{"compound": "ZnHgK₂Br₆", "space_group": "R3", "method": "r²SCAN+rVV10", "mn* parallel to the (001) plane [m_e]": 0.43, "electron effective mass along the c axis [m_e]": 0.53}